Simulation summary

Calculations on magnesium beryllium phosphide (MgBe$_{5}$P$_{4}$) in P2/m with r2SCAN yield a unit cell volume of 275.4 Å³ and a number of formula units Z of 2.
Calculations on double perovskite Cs$_{2}$NaYCl$_{6}$ with r2SCAN yield a volume of the unit cell of 1236 Å³ and a number of atoms in the cell of 40.
With optB88-vdW, we obtain for CaAu(BF$_{4}$)F$_{6}$ in P3 a unit cell volume (13 atoms) of 202.2 Å³ and a volume per atom of 15.55 Å³.
With GFN1-xTB (tight binding), we obtain for Ge$_{7}$Si in Amm2 a cell volume (16 atoms) of 384.7 Å³ and a volume per atom of 24.05 Å³.
With r2SCAN, we obtain for Ti$_{11}$Fe$_{4}$Zn$_{9}$ intermetallic in Cmmm a cell volume of 707.5 Å³ and a number of formula units Z of 2.
Calculations on Na4NpO4 in C2/m with r2SCAN yield a conventional cell volume (18 atoms) of 275.4 Å³.
With PET-OMAD-S (machine-learned potential), we obtain for MgIn2S4 in Fd-3m a unit cell volume of 1246 Å³, a number of atoms in the cell of 56 and a volume per atom of 22.25 Å³.
Calculations on hexagonal diamond Si with PW91 yield a volume of the conventional unit cell (4 atoms) of 81.73 Å³.
With r²SCAN+D3(BJ)-ATM, we obtain for rock-salt MgS in Fm-3m a unit cell volume of 138.8 Å³ and a number of formula units Z of 4.
Calculations on perovskite SmGaO$_{3}$ with r²SCAN+rVV10 yield a conventional cell volume of 226.2 Å³ and a number of formula units Z of 4.
With r2SCAN, we obtain for SbP2O7 in P21/c a unit cell volume of 564.0 Å³, a number of formula units Z of 4 and a volume per atom of 14.10 Å³.
With r²SCAN+rVV10, we obtain for TiMo2TaTe8 in P-6m2 a cell volume V of 321.6 Å³ and a number of formula units Z of 1.
With PBEsol, we obtain for TaVCN in P$\bar{6}$m2 a conventional cell volume (4 atoms) of 45.91 Å³.
Calculations on calcium iron nitride (Ca$_{2}$Fe$_{2}$N$_{3}$) in C2/m with r2SCAN yield a unit cell volume of 172.0 Å³, a number of atoms in the cell of 14 and a volume per atom of 12.29 Å³.
With r²SCAN+D3(BJ), we obtain for C$_{2}$HgN$_{2}$Se$_{2}$ in C2/m a unit cell volume of 299.1 Å³ and a number of atoms in the cell of 14.
Calculations on monoclinic CuF$_{2}$ with LDA yield a unit-cell volume (Z = 2) of 64.80 Å³ and a volume per atom of 10.80 Å³.
Calculations on Pb$_{3}$NBi in Pm$\bar{3}$m with PBEsol yield a unit cell volume (Z = 1) of 127.1 Å³.
With HSE06+D3, we obtain for NaOsO3 in Pnma a unit-cell volume of 211.0 Å³ and a number of formula units Z of 4.
With PBEsol, we obtain for MgBe3Cd2Se6 in P1 a conventional cell volume (12 atoms) of 259.4 Å³ and a volume per atom of 21.62 Å³.
Calculations on KRbAu$_{2}$ intermetallic in P4/mmm with PBE0 yield a cell volume V (4 atoms) of 137.9 Å³ and a volume per atom of 34.47 Å³.
With PBEsol+D3, we obtain for AlSCl in P2$_{1}$/m a conventional cell volume of 133.9 Å³, a number of formula units Z of 2 and a volume per atom of 22.32 Å³.
Calculations on calcium ruthenium oxide (CaRuO$_{5}$) in P$\bar{1}$ with r2SCAN yield a conventional cell volume (70 atoms) of 985.6 Å³.
Calculations on thallium niobium selenide (Tl$_{3}$NbSe$_{4}$) in I$\bar{4}$3m with SevenNet-0 (machine-learned potential) yield a unit cell volume of 519.7 Å³ and a number of atoms in the cell of 16.
With r²SCAN+D3(BJ), we obtain for As2O3 in P21 a unit-cell volume (20 atoms) of 321.7 Å³.
With r²SCAN+rVV10, we obtain for cadmium indium chloride (CdInCl$_{3}$) in Pnma a unit-cell volume (20 atoms) of 514.4 Å³.
With PBEsol, we obtain for magnesium mercury zinc sulfide (MgHgZn$_{2}$S$_{4}$) in R3m a conventional cell volume (hexagonal axes) of 515.2 Å³ and a number of atoms in the cell of 24.
Calculations on Rh$_{2}$SnPb$_{3}$ intermetallic in Fmm2 with PBEsol yield a unit cell volume of 505.1 Å³ and a number of atoms in the cell of 24.
Calculations on cesium potassium sulfide (CsKS) in P4/nmm with HSE06 yield a cell volume V of 218.9 Å³ and a number of atoms in the cell of 6.
With BEEF-vdW, we obtain for Y$_{3}$AsS$_{2}$ in P$\bar{3}$m1 a conventional cell volume of 134.8 Å³ and a number of atoms in the cell of 6.
With HSE06, we obtain for scandium yttrium gallium nitride (Sc$_{3}$Y$_{2}$Ga$_{2}$N$_{7}$) in R3m a unit-cell volume (hexagonal axes) of 489.2 Å³, a number of formula units Z of 3 and a volume per atom of 11.65 Å³.
Calculations on CoB in Pnma with vdW-DF2 yield a cell volume (Z = 4) of 65.28 Å³.
Calculations on Mn11O12 in P4/nmm with r²SCAN+U yield a volume of the conventional unit cell of 511.5 Å³ and a number of formula units Z of 2.